r2SCAN predicts that Tb4FeGa6Ge6 [Im-3m] has a phonon contribution to the entropy (T = 50 K) of 87 J/(mol K), a phonon contribution to the entropy (T = 100 K) of 258 J/(mol K), a phonon contribution to the entropy (T = 200 K) of 508 J/(mol K), a phonon contribution to the entropy (T = 298 K) of 670 J/(mol K), a phonon contribution to the entropy (T = 600 K) of 960 J/(mol K) and a phonon contribution to the entropy (T = 1000 K) of 1175 J/(mol K).